Computed values

- PbH₃Br [Cmc2₁]: HSE06+D3 unit cell volume 406.3 Å³, number of formula units Z 4
- InScO₃ [R-3]: SevenNet-0 (machine-learned potential) unit cell volume (hexagonal axes, 30 atoms) 379.4 Å³
- FeTiAs [P-62m]: OFR2 unit cell volume 118.9 Å³, number of formula units Z 3
- AuCu₂K₂I₆ [C2/m]: r²SCAN+rVV10 volume of the conventional unit cell (22 atoms) 781.7 Å³, volume per atom 35.53 Å³